Simulation summary

CoLiNiSi [F4̄3m]
functional: DFT-r2SCAN
maximum local moment m_max: 0.98 Bohr magnetons
spontaneous magnetization: 0.00 T
magnitude of the spin polarization at the Fermi level: 0.0 %
magnetic energy difference ΔE = E_other − EFM (lowest-energy other order): -66 meV per magnetic atom

BaCaO₆Ti₂ [R3]
functional: DFT-HSE06
calculated band gap: 4.18 eV